First-principles data

[r2SCAN-L] tetragonal Zr2Ti2BiSb (space group I4mm, no. 107): unit-cell volume = 254.9 Å³, number of formula units Z = 2
[PBEsol] hexagonal BaF2 (space group P-62m, no. 189): unit-cell volume (9 atoms) = 155.6 Å³, volume per atom = 17.29 Å³
[BLYP] cubic perovskite TlMnCl3: unit-cell volume (Z = 1) = 136.2 Å³
[r2SCAN+rVV10] La2CoFeO6 (space group R-3): unit-cell volume (hexagonal axes) = 340.8 Å³, number of formula units Z = 3
[PBE+U] PbCr3O4F6 (space group Fm-3m): unit-cell volume = 1160 Å³, number of formula units Z = 8
[HSE06] Hf3Si4C7 (space group R3m): unit-cell volume (hexagonal axes) = 531.3 Å³, number of atoms in the cell = 42
[r2SCAN] rhombohedral Zr2AuC (space group R-3m, no. 166): unit-cell volume (hexagonal axes) = 205.2 Å³, number of formula units Z = 3
[r2SCAN] tetragonal La4Fe3ZnSi4 (space group P-42m, no. 111): unit-cell volume = 251.6 Å³, number of atoms in the cell = 12, volume per atom = 20.97 Å³
[r2SCAN+D3(BJ)-ATM] orthorhombic La2Au4Zn3Cd (space group C222, no. 21): unit-cell volume (20 atoms) = 425.0 Å³
[r2SCAN] monoclinic La4Zn3O9 (space group C2/c, no. 15): unit-cell volume = 2143 Å³, number of atoms in the cell = 128
[r2SCAN] ScBe2CN (space group P3m1): unit-cell volume (5 atoms) = 43.35 Å³
[PBE] ScTaPd2Si2 (space group R3m): unit-cell volume (hexagonal axes, 18 atoms) = 324.3 Å³
[r2SCAN] GaAl(BO3)2 (space group P2/c): unit-cell volume = 165.0 Å³, number of formula units Z = 2
[rev-vdW-DF2] tetragonal Nb5Te2 (space group I4/mmm, no. 139): unit-cell volume (14 atoms) = 292.5 Å³, volume per atom = 20.89 Å³
[revTPSS] beta-Ti3Au (space group Pm-3n, no. 223): unit-cell volume = 129.3 Å³, number of atoms in the cell = 8
[r2SCAN] Fe2GaC (space group P63/mmc) (remark: not the ground state): unit-cell volume = 84.74 Å³, number of atoms in the cell = 8
[MACE-MPA-0 (machine-learned potential)] GeTi3O8 (space group Pmmm): unit-cell volume (12 atoms) = 125.4 Å³, volume per atom = 10.45 Å³
[PBEsol] monoclinic MgZn3O4 (space group Pm, no. 6): unit-cell volume = 94.86 Å³, number of formula units Z = 1
[r2SCAN] triclinic CuTa3O8 (space group P-1, no. 2): unit-cell volume (Z = 2) = 326.6 Å³
[r2SCAN+rVV10] orthorhombic CsTh2Se6 (space group Immm, no. 71): unit-cell volume (18 atoms) = 551.2 Å³
[HSE06] BN (space group F-43m): unit-cell volume = 46.48 Å³, number of formula units Z = 4
[HSE06] trigonal Co2AlGa2 (space group P-3m1, no. 164): unit-cell volume = 65.99 Å³, number of atoms in the cell = 5, volume per atom = 13.20 Å³
[r2SCAN] Mn4Ir7Ge6 (space group Im-3m): unit-cell volume = 519.9 Å³, number of atoms in the cell = 34
[HISS] W2PtNi (space group Pmm2): unit-cell volume (Z = 1) = 56.10 Å³, volume per atom = 14.03 Å³